DFT-PBEsol run on RaThHg2Tl2 (P-6m2) finished: conventional cell volume = 182.4 Å³, number of formula units Z = 1
DFT-HSE06 run on Ag2SrSnSe4 (I-42m) finished: conventional cell volume = 437.3 Å³, number of formula units Z = 2
DFT-r2SCAN run on Zn2BeSe3 (Cc) finished: conventional cell volume (Z = 4) = 497.5 Å³, volume per atom = 20.73 Å³
BEEF-vdW run on NiPd4Bi (C2/m) finished: conventional cell volume (Z = 2) = 199.6 Å³
DFT-PBE run on Ir finished: conventional cell volume = 57.83 Å³, number of atoms in the cell = 4
LAK run on Ag2GaAsSe4 (I-4) finished: conventional cell volume (Z = 2) = 449.1 Å³
DFT-r2SCAN run on Mg5Ag8 (I4/m) finished: conventional cell volume = 469.0 Å³, number of formula units Z = 2, volume per atom = 18.04 Å³
SevenNet-0 (machine-learned potential) run on ScBiSb2Se3Te3 (Pm) finished: conventional cell volume (Z = 1) = 319.8 Å³
rigid-ion Morse (force field) run on TiSnSi2O8 (Pmmn) finished: conventional cell volume = 235.1 Å³, number of atoms in the cell = 24
DFT-r2SCAN run on Sr2TeF2 (I4/mmm) finished: conventional cell volume (Z = 2) = 228.9 Å³
PET-MAD-S 1.6 (machine-learned potential) run on GaAl2PAs2 (I-4m2) finished: conventional cell volume (Z = 2) = 265.0 Å³, volume per atom = 22.09 Å³
BEEF-vdW run on W4Mo (P-1) finished: conventional cell volume = 80.71 Å³, number of formula units Z = 1
DFT-PBE run on L12 AgPt3 finished: conventional cell volume (Z = 1) = 63.81 Å³
DFT-r2SCAN run on LaYV2O8 (I-4) finished: conventional cell volume = 303.0 Å³, number of atoms in the cell = 24
DFT-r2SCAN run on wurtzite GaAs finished: conventional cell volume (4 atoms) = 91.00 Å³, volume per atom = 22.75 Å³
r2SCAN+rVV10 run on Y2Mn2Te5 (C2/m) finished: conventional cell volume = 592.2 Å³, number of formula units Z = 2, volume per atom = 32.90 Å³